Simulation summary

Calculations on InRh₃Mg₂ [Cmmm] with r2SCAN yield a unit cell volume (12 atoms) of 184.0 Å³ and a volume per atom of 15.33 Å³.

With PET-OMat-S (machine-learned potential), we obtain for Mo₃TiCN₃ [P3m1] a unit cell volume of 81.22 Å³, a number of formula units Z of 1 and a volume per atom of 10.15 Å³.

Calculations on BiAl3O6 [R-3] with r2SCAN+rVV10 yield a unit cell volume (hexagonal axes) of 678.6 Å³ and a number of formula units Z of 6.

Calculations on GaZn₃Ti₄ [Pmmm] with r2SCAN yield a unit cell volume of 123.5 Å³ and a number of formula units Z of 1.